Within HSE06, rock-salt nickelous oxide is found to have a sizes of the largest moments within atomic spheres (Ni) of 1.68 μB. In experiments on it, the ordered moment is 1.8 μB (rock salt, for Ni, approximate).
the Ge/In0.125Al0.25Ga0.625As heterojunction (substrate: GaAs(110)) was studied in HSE06 + SOC, where its hole barrier from the first layer into the second equals 0.654 eV, its calculated first layer's gap equals 0.711 eV and its calculated second layer's gap equals 1.50 eV.
AlSbSe (P21/m) was studied in rev-vdW-DF2, where its mean electron mass equals 0.62 m_e.
Ga2In5Sn (P-1) was studied in r2SCAN, where its absorption of a small sphere in water (400 to 700 nm) equals 4.7 μm²/μm³ and its absorption of a small sphere in water (700 to 1350 nm) equals 1.5 μm²/μm³.
RbCuFe(PO4)2 (P21/c) was studied in HSE06, where its sizes of the largest moments within atomic spheres (Fe) equals 4.07 μB and its sizes of the largest moments within atomic spheres (Cu) equals 0.76 μB.
Interstitial O in powellite (calcium molybdenum oxide) was studied in HSE06, where its transition level above valence band (+2/+1) equals 0.66 eV, its transition level below conduction band (+2/+1) equals 4.41 eV, its transition level above valence band (+1/0) equals 1.19 eV, its transition level below conduction band (+1/0) equals 3.87 eV, its transition level above valence band (0/-2) equals 3.26 eV and its transition level below conduction band (0/-2) equals 1.80 eV.
Within PET-OMat-S (machine-learned potential), HgSc2Se2Te2 (C2) (remark: without LO-TO splitting) is found to have a top optical phonon of 270 cm-1.
C20H18S2 (Cmc21) was studied in r²SCAN+rVV10 shifted to the HSE06 gap, where its refractive index at 589 nm (along a) equals 2.08, its refractive index at 589 nm (along b) equals 1.76 and its refractive index at 589 nm (along c) equals 1.85.
O4SbY (Cmmm) was studied in LDA, where its bulk modulus equals 181 GPa.
Within r2SCAN, CuPd6W (P4/mmm) is found to have a states at the Fermi level per eV per atom of its element (W 5d) of 0.62, a states at the Fermi level per eV per atom of its element (Pd 4d) of 0.32 and a states at the Fermi level per eV per atom of its element (Cu 3d) of 0.28.
Ba2H5Rh (I4mm) was studied in r2SCAN, where its electrons per atom (filled shells, Ba 5p) equals 6.0, its band centre from the valence band top (filled shells, Ba 5p) equals -13.87 eV, its electrons per atom (filled shells, Rh 4d) equals 8.5, its band centre from the valence band top (filled shells, Rh 4d) equals -2.77 eV, its electrons per atom (filled shells, H 1s) equals 1.4 and its band centre from the valence band top (filled shells, H 1s) equals -4.42 eV.
NbSiN3 (C2/m) was studied in r2SCAN, where its density equals 5.00 g/cm³ and its cohesive energy equals 6.10 eV/atom.
Within r2SCAN, LiO4OsRb3 (C2/c) is found to have a mean Bader charge (Rb) of 0.83 e, a mean Bader charge (Li) of 0.88 e, a mean Bader charge (Os) of 1.55 e and a mean Bader charge (O) of -1.23 e.
Within r²SCAN shifted to the HSE06 gap, AuBaF6H (P-1) is found to have a refractive index at 589 nm (at 37° from c) of 1.47, a refractive index at 589 nm (at 47° from b) of 1.64 and a refractive index at 589 nm (at 49° from b) of 1.67.
Within HSE06, S2SeY2 (Ibca) is found to have a calculated band gap of 2.8 eV.
Rb3Sr2PaTe6 (C2/m) was studied in r²SCAN shifted to the HSE06 gap + SOC, where its calculated onset above band gap equals 0.02 eV, its onset of direct absorption at 10 per μm equals 2.50 eV, its direct absorption at 589 nm equals 0.00 per μm and its efficiency of an ideal solar cell 0.5 μm thick by direct absorption equals 18.5 %.
Within HSE06, Ag2O11Te4 (P-1) is found to have a calculated least direct gap of 2.95 eV, a calculated band gap with spin-orbit coupling of 2.79 eV and a calculated least direct gap with spin-orbit coupling of 2.93 eV.
Zr3TiP2S4 (Pm) was studied in HSE06+D3(BJ), where its lowest optical phonon at the zone centre (negative if imaginary) equals 112.0 cm⁻¹.
Within HSE06, CoSn-type InNi is found to have a lowest optical phonon at the zone centre (negative if imaginary) of 74.72 cm⁻¹.
Within BLYP, GaAl3 (C2/m) is found to have a density of states within about 0.2 eV of the Fermi level of 0.427 states/eV per atom and a mean Fermi velocity of 12.04 10⁵ m/s.
Within r2SCAN, B2CaCoFe (I-4m2) is found to have a log moment slope with log volume of 0.37 and a hydrostatic bulk modulus of 98.6 GPa.
Within r²SCAN+U and HSE06, CNiO4 (P21) is found to have a largest shear thickness coupling k2 of 0.3 %, a largest clamped film e31f of 0.21 C/m² and a largest harvesting figure of 0.6 GPa.
Within r²SCAN+rVV10 with HSE06 band edges, a PrB6 (111) (Pm-3m)/Si3N4 (10-10) (P63/m) Schottky contact (remark: this method failed a lab check: a barrier's change between two metals on one substrate; 4f levels left out) is found to have an electron barrier of 3.69 eV and a hole barrier of 2.10 eV.
Within r2SCAN, CuO6Sr2Ta (C2/m) is found to have an elastic constant (C11) of 160 GPa, an elastic constant (C12) of 90.0 GPa, an elastic constant (C13) of 68.2 GPa, an elastic constant (C22) of 292 GPa, an elastic constant (C23) of 107 GPa and an elastic constant (C33) of 287 GPa.
a SrMg (110) (Pm-3m)/PbTiO3 (100) (P4mm) Schottky contact was studied in r²SCAN+rVV10 with HSE06 band edges (remark: this method failed a lab check: a barrier's change between two metals on one substrate), where its electron barrier equals 0.201 eV and its hole barrier equals 2.66 eV.
crystalline Ti3Ta on amorphous ZrO2 was studied in r2SCAN (remark: a learned potential made the glass), where its work function of the parted electrode equals 4.091 eV and its unrelaxed work of separation equals 5.347 J/m².
GaO6PbTe (P-31c) was studied in HSE06, where its calculated band gap equals 0.0 eV.
Interstitial H in Ba(PF6)F (P-1) was studied in r²SCAN with HSE06 band edges, where its zero phonon line (hole capture at charge -1) equals 5.15 eV, its relaxation energy (hole capture at charge -1) equals 2.89 eV, its mean phonon energy (hole capture at charge -1) equals 49 meV, its lower bound on the Huang Rhys factor (hole capture at charge -1) equals 58.5, its classical barrier to nonradiative capture (hole capture at charge -1) equals 0.44 eV and its emission peak if radiative (hole capture at charge -1) equals 2.26 eV.
the O-terminated diamond (100)/YIr2 interface was studied in r2SCAN, where its interface energy equals -2.90 J/m².
Within r²SCAN+rVV10, As4In2Sr3 (Pnnm) is found to have a mean on site force constant (Sr) of 72 N/m, a mean on site force constant (In) of 111 N/m and a mean on site force constant (As) of 102 N/m.
A Nd-on-Sn substitution in O3SnTi (P21/m) was studied in r²SCAN+rVV10 with HSE06 band edges (remark: further charges may be stable), where its zero phonon line (hole capture at charge 0) equals 2.45 eV, its relaxation energy (hole capture at charge 0) equals 0.75 eV, its mean phonon energy (hole capture at charge 0) equals 75 meV, its lower bound on the Huang Rhys factor (hole capture at charge 0) equals 10.0, its classical barrier to nonradiative capture (hole capture at charge 0) equals 0.98 eV and its emission peak if radiative (hole capture at charge 0) equals 1.71 eV.
Within the study of a defect (r²SCAN+rVV10, against HSE06's band edges), H at an interstitial site in CdMg2Se3 (Cc) is found to have a defect's formation energy in mid-gap, under the growth that favours it of 1.76 eV.